DFT results

Q: What does PBE give for Ni3Th7As14 (Imm2) (compare: mixture)?
A: The equilibrium volume V0 (GGA-PBE) is 22.08 A^3/atom and the ΔEf (PBE) is -0.979 eV/atom.